Within DFT (r2SCAN), hcp metallic silver (temp. 300 K) is found to have a 3rd-order/2nd-order force ratio in percent for thermal displacements with classical statistics of 26, a % of heat-carrying phonon scattering from 4ph processes of 21 and a percentage contribution of tunneling to thermal conductivity of 2.
Within r²SCAN + spin-orbit coupling, Hf2Fe2In (Cmmm) is found to have a magnetocrystalline anisotropy constant of 1.80 MJ/m³, a MCA energy of 0.50 meV per magnetic atom, an anisotropy field of 10 T, a hardness parameter κ of 3.47, an upper limit of the energy product of 37 kJ/m³ and a spin magnetisation of 0.43 T.